DFT results

When SrIr2GeAs in I4mm is calculated with r2SCAN, the L* (CIELAB colour) is 72, the a* is 3, the CIE 1976 b* coordinate is 5 and the metric chroma C*$_{ab}$ is 6.